Simulation summary

Co₂GaIn₂Sc₅ [P4/mbm, No. 127]; DFT (r2SCAN); Curie–Weiss θ: 269 K
CaCu₅P₂ [Immm, No. 71]; DFT (r2SCAN); shear modulus of elasticity: 50.7 GPa; Young's modulus: 132 GPa; ν: 0.31; crystal density: 6.11 g/cc; bulk modulus: 113 GPa; A^U: 0.80
As₂Sc₅ [C2/c, No. 15]; DFT (r2SCAN); magnetic moment per atom: 0.21 Bohr magnetons per atom
IrMnNi₁₄ [Amm2, No. 38]; r2SCAN+SOC; spin magnetization: 0.94 T
CFe₂Ga₂Y₂ [C2/m, No. 12]; DFT (r2SCAN); atomic volume: 16.8 Å³ per atom
Cd₂Mg₂STe₃ [Amm2, No. 38]; DFT (r2SCAN); total (electronic + ionic) dielectric constant: 8.8
Ga₄LaZn [P6/mmm, No. 191]; DFT (r2SCAN); real part of the dielectric function at 633 nm: -18; dielectric loss factor ε″ at 633 nm wavelength: 26
BaNiSe₂ [P4/nmm, No. 129]; DFT (r2SCAN); Vzz at the Ba nucleus: 5.34 ×10²¹ V/m²; ηQ(Ba): 0.14; modulus of the barium nuclear quadrupole coupling e²Qq/h: 30.5 MHz; highest Ba NQR frequency: 15.3 MHz; Vzz at the Ni nucleus: -2.85 ×10²¹ V/m²; ηQ(Ni): 0.08
Nb₄RuTa₄ [I4/mmm, No. 139]; DFT (r2SCAN); elastic stiffness C11: 298 GPa; elastic stiffness C12: 139 GPa; elastic stiffness C13: 168 GPa; elastic stiffness C33: 297 GPa; elastic stiffness C44: 48.9 GPa; elastic stiffness C66: 32.9 GPa
AgGeLi₄ [Cmcm, No. 63]; DFT (r2SCAN); density of states at the Fermi level: 0.30 per eV per atom
Au₂IrLa₄ [C2/m, No. 12]; DFT (r2SCAN); log-log slope of magnetic moment versus volume: -2.23; bulk modulus: 45.3 GPa
AuRuSnZn [F4̄3m, No. 216]; HSEsol (remark: doubtful: differences from other cells or methods may come from unequal k-meshes, smearings or other settings); frequency of the lowest Γ-point optical mode (negative values denote imaginary frequencies): 87.91 cm^-1
Ag₂Gd [I4/mmm, No. 139]; hybrid DFT (HSE06); magnetic moment per atom: 2.41 Bohr magnetons per atom
Fe₂GeMn [Fm3̄m, No. 225]; r2SCAN+SOC; magnetocrystalline anisotropy energy per unit volume: -1.77 MJ/m³; MAE: -0.18 meV per magnetic atom
ScTeSe [Cmcm]; r2SCAN+rVV10; crystal density: 5.24 g/cc; energy above the convex hull of competing phases: 67 meV atom⁻¹; energy of cohesion: 4.55 eV atom⁻¹; DOS(EF): 0.20 per eV per atom
AgMnO3 [P-1]; r2SCAN+U; minimum manganese–oxygen bond distance d_min: 1.87 Å; minimum silver–oxygen bond distance d_min: 2.10 Å
CoNi(001) [C2/m, No. 12], 15.1 Å film; mBEEF; electronic density of states near the Fermi level (within about 0.2 eV): 0.870 states/eV per atom; spin polarisation in the vicinity of the Fermi level: -67.31 %; largest on-site spin moment: 1.901 μ_B
AsIrS [Pca2₁, No. 29], at 600 K; DFT (r2SCAN); lattice thermal conductivity along the a axis within a single 100 nm grain: 8.9 W m-1 K-1; b-axis κph within one 100 nm crystallite: 8.2 W m-1 K-1; phonon thermal conductivity in the c direction inside one 100 nm grain: 9.3 W m-1 K-1
sinoite (disilicon dinitride oxide), Mo in an interstitial position (Moᵢ), in the growth that favours it most; r2SCAN with HSE06 band edges (remark: further charges may be stable); charge-state +4 formation energy (EF at the VB maximum): -0.27 eV; charge-state +3 formation energy (EF at the VB maximum): -0.77 eV; charge-state +2 formation energy (EF at the VB maximum): 0.41 eV; charge-state +1 formation energy (EF at the VB maximum): 3.53 eV; charge-state 0 formation energy (EF at the VB maximum): 6.50 eV; charge-state -1 formation energy (EF at the VB maximum): 10.74 eV
C16H18 [C2/c]; r2SCAN+rVV10; conduction-band effective mass: 2.40 m_e
Gd₄O₁₂Zr₃ [P1, No. 1]; DFT (r2SCAN); energy above hull (E_hull): 10 meV atom⁻¹; energy of cohesion: 7.30 eV atom⁻¹; crystal density: 7.10 g/cc
NbCr₂/InGaP₂ (001) stack; DFT (r2SCAN); specific interface energy γi: 0.15 J/m^2
CrMnNb₂ [Fm3̄m, No. 225], +2% uniaxial strain along [001]; DFT (PBEsol); atomic volume: 14.3 Å³ per atom
FeP₂Ta₆ [P6̄2m, No. 189], +2.25% shear strain between [1-100] and [11-20]; TM; electronic density of states near the Fermi level (within about 0.2 eV): 0.695 states/eV per atom
a-Zr–Hf–Al–O (13.6 at.% Zr, 12.2 at.% Hf, 9.1 at.% Al and 65.2 at.% O); DFT (r2SCAN) (remark: a learned potential made the glass); static dielectric constant: 18.446
IrScSr [P4/nmm, No. 129]; DFT (r2SCAN); atomic volume: 25.6 Å³ per atom
Co₂Hf₃Zr(110) [Pmc2₁, No. 26], 7.6 Å film; DFT (PBEsol); work function φ: 3.51 eV
F₆SnTi [C2/c, No. 15]; r2SCAN shifted to the HSE06 gap; static refractive index n(0): 1.73; ε∞: 2.98; 589 nm refractive index: 1.77; birefringence Δn at long wavelengths: 0.031; birefringence at 589 nm: 0.038; νd: 24
tetragonal BiLaOS₂; vdW-DF3-opt2; magnetic moment per atom: 0.00 Bohr magnetons per atom
CHf₂Te [P6₃/mmc, No. 194]; DFT (r2SCAN); ρλ along the worst axis: 44.9 ×10⁻¹⁶ Ω m²
C₅H₄O₂N₂ [P2₁, No. 4]; r2SCAN+rVV10; bulk-to-shear modulus ratio: 1.93; longitudinal acoustic velocity: 4.10 km s⁻¹; transverse sound velocity: 2.27 km s⁻¹; average sound velocity: 2.53 km s⁻¹; TD: 358 K; minimum lattice contribution to the thermal conductivity: 1.1 W m-1 K-1
Cs2CaH4 [I4/mmm], at 300 K; DFT (r2SCAN); median phonon MFP for thermal transport: 40 nm; median vg (heat carriers): 1.8 km s⁻¹; τ_median of heat-conducting phonons: 24 ps